According to r2SCAN+U, InMgMoO4 (No. 74) has an electron density of states mass of 0.35 m_e, an effective density of conduction states at 300 K of 5.3e+18 per cm³, a distance to the next conduction band of its spin of 1.72 eV, a hole mass of 5.5 m_e, a hole density of states mass of 16 m_e and an effective density of valence states at 300 K of 1.7e+21 per cm³.
According to r2SCAN+rVV10, AgBr3Mg (No. 162) has an electron density of states mass of 0.34 m_e, an effective density of conduction states at 300 K of 4.9e+18 per cm³, a distance to the next conduction band of 1.33 eV, a hole mass of 1.7 m_e, a hole density of states mass of 4.3 m_e and an effective density of valence states at 300 K of 2.3e+20 per cm³.
According to r2SCAN, B12ClH12Rb3 (No. 166) has an electron density of states mass of 0.45 m_e, an effective density of conduction states at 300 K of 7.6e+18 per cm³, a distance to the next conduction band of 0.64 eV, a hole mass of 4.7 m_e, a hole density of states mass of 10 m_e and an effective density of valence states at 300 K of 8e+20 per cm³.
At the r2SCAN level, GaIrMgTi (No. 216) shows an electron density of states mass of 9.2 m_e, an effective density of conduction states at 300 K of 7e+20 per cm³, a distance to the next conduction band of 0.02 eV, a hole mass of 0.89 m_e, a hole density of states mass of 3.6 m_e and an effective density of valence states at 300 K of 1.7e+20 per cm³.
At the r2SCAN+rVV10 level, Ca2PaSb4Y (No. 10) shows an electron density of states mass of 0.61 m_e, an effective density of conduction states at 300 K of 1.2e+19 per cm³, a distance to the next conduction band of 0.02 eV, a hole mass of 0.60 m_e, a hole density of states mass of 0.94 m_e and an effective density of valence states at 300 K of 2.3e+19 per cm³.
At the r2SCAN level, Ca3MgO4 (No. 65) shows an electron density of states mass of 0.69 m_e, an effective density of conduction states at 300 K of 1.5e+19 per cm³, a distance to the next conduction band of 0.21 eV, a hole mass of 1.5 m_e, a hole density of states mass of 2.9 m_e and an effective density of valence states at 300 K of 1.2e+20 per cm³.
According to r2SCAN, TlIr(PO4)2 (C2/m) has an electron density of states mass of 5.5 m_e, an effective density of conduction states at 300 K of 3.2e+20 per cm³, a distance to the next conduction band of its spin of 0.21 eV, a hole mass of 3.3 m_e, a hole density of states mass of 6.2 m_e and an effective density of valence states at 300 K of 3.9e+20 per cm³.
At the r2SCAN+U level, CrCuF6Li (No. 15) shows an electron density of states mass of 6.6 m_e, an effective density of conduction states at 300 K of 4.3e+20 per cm³, a distance to the next conduction band of its spin of 0.06 eV, a distance to the conduction bottom of the other spin of 3.39 eV, a hole mass of 8.2 m_e and a hole density of states mass of 6.9 m_e.
According to r2SCAN+U+rVV10, Cl7PoTi3 (No. 156) has an electron density of states mass of 5.5 m_e, an effective density of conduction states at 300 K of 3.2e+20 per cm³, a distance to the next conduction band of its spin of 0.00 eV, a distance to the conduction bottom of the other spin of 0.54 eV, a hole mass of 3.0 m_e and a hole density of states mass of 2.7 m_e.
According to r2SCAN+rVV10, BrCClDy2 (No. 156) has an electron density of states mass of 1.5 m_e, an effective density of conduction states at 300 K of 4.6e+19 per cm³ and a distance to the next conduction band of 3.43 eV.
At the r2SCAN+U level, Be2CeCl8Rb (No. 148) shows an electron density of states mass of 27 m_e, an effective density of conduction states at 300 K of 3.5e+21 per cm³, a distance to the next conduction band of its spin of 0.00 eV, a distance to the conduction bottom of the other spin of 0.86 eV, a hole density of states mass of 22 m_e and an effective density of valence states at 300 K of 2.7e+21 per cm³.
According to r2SCAN+U, Ag2MnO8SrV2 (No. 15) has an electron density of states mass of 0.75 m_e, an effective density of conduction states at 300 K of 1.6e+19 per cm³, a distance to the next conduction band of its spin of 0.17 eV, a distance to the conduction bottom of the other spin of 0.05 eV, a hole mass of 4.3 m_e and a hole density of states mass of 3.6 m_e.
According to r2SCAN+rVV10, C7H4F2O2 (No. 14) has an electron density of states mass of 4.0 m_e, an effective density of conduction states at 300 K of 2e+20 per cm³, a distance to the next conduction band of 0.00 eV, a hole mass of 4.9 m_e, a hole density of states mass of 9.3 m_e and an effective density of valence states at 300 K of 7.1e+20 per cm³.
According to r2SCAN, AsO6RbW (No. 149) has an electron density of states mass of 1.5 m_e, an effective density of conduction states at 300 K of 4.6e+19 per cm³, a distance to the next conduction band of 1.91 eV, a hole mass of 9.0 m_e, a hole density of states mass of 23 m_e and an effective density of valence states at 300 K of 2.7e+21 per cm³.
According to r2SCAN, Fe4P12Th (No. 204) has an electron density of states mass of 3.9 m_e, an effective density of conduction states at 300 K of 2e+20 per cm³, a distance to the next conduction band of 0.00 eV, a hole mass of 0.33 m_e, a hole density of states mass of 0.32 m_e and an effective density of valence states at 300 K of 4.4e+18 per cm³.
At the r2SCAN level, barium hexafluorogermanate (BaGeF6) (No. 225) shows an electron density of states mass of 0.64 m_e, an effective density of conduction states at 300 K of 1.3e+19 per cm³, a distance to the next conduction band of 2.31 eV, a hole mass of 15 m_e, a hole density of states mass of 38 m_e and an effective density of valence states at 300 K of 6e+21 per cm³.
At the r2SCAN+U level, Co2F7K3 (No. 5) shows an electron density of states mass of 47 m_e, an effective density of conduction states at 300 K of 8e+21 per cm³, a distance to the next conduction band of its spin of 0.00 eV, a hole mass of 27 m_e, a hole density of states mass of 24 m_e and an effective density of valence states at 300 K of 2.9e+21 per cm³.
According to r2SCAN+U, Ca4CoO14Si4Zn (No. 81) has an electron density of states mass of 0.34 m_e, an effective density of conduction states at 300 K of 4.9e+18 per cm³, a distance to the next conduction band of its spin of 0.63 eV, a distance to the conduction bottom of the other spin of 0.05 eV, a hole mass of 19 m_e and a hole density of states mass of 8.5 m_e.
At the r2SCAN level, CsF4 (No. 14) shows an electron density of states mass of 23 m_e, an effective density of conduction states at 300 K of 2.8e+21 per cm³, a distance to the next conduction band of 0.00 eV, a hole mass of 17 m_e, a hole density of states mass of 19 m_e and an effective density of valence states at 300 K of 2e+21 per cm³.
According to r2SCAN+rVV10, AgBr6CeTl (No. 163) has an electron density of states mass of 39 m_e, an effective density of conduction states at 300 K of 6.1e+21 per cm³, a distance to the next conduction band of 0.00 eV, a hole mass of 1.7 m_e, a hole density of states mass of 2.4 m_e and an effective density of valence states at 300 K of 9.5e+19 per cm³.
At the r2SCAN level, CCdFO3Rb (No. 188) shows an electron density of states mass of 0.57 m_e, an effective density of conduction states at 300 K of 1.1e+19 per cm³, a distance to the next conduction band of 1.54 eV, a hole mass of 7.6 m_e, a hole density of states mass of 28 m_e and an effective density of valence states at 300 K of 3.7e+21 per cm³.
According to r2SCAN+rVV10, Cs3Pr2Se6Y (No. 12) has an electron density of states mass of 1.2 m_e, an effective density of conduction states at 300 K of 3.4e+19 per cm³, a distance to the next conduction band of 0.45 eV, a hole mass of 0.84 m_e, a hole density of states mass of 1.5 m_e and an effective density of valence states at 300 K of 4.7e+19 per cm³.
According to r2SCAN+rVV10, CsTe3TmZn (No. 63) has an electron density of states mass of 1.2 m_e, an effective density of conduction states at 300 K of 3.3e+19 per cm³, a distance to the next conduction band of 0.29 eV, a hole mass of 0.44 m_e, a hole density of states mass of 0.73 m_e and an effective density of valence states at 300 K of 1.6e+19 per cm³.
At the r2SCAN level, F4InK3 (No. 31) shows an electron density of states mass of 2.0 m_e, an effective density of conduction states at 300 K of 7e+19 per cm³, a distance to the next conduction band of 0.00 eV, a hole mass of 1.5 m_e, a hole density of states mass of 3.1 m_e and an effective density of valence states at 300 K of 1.4e+20 per cm³.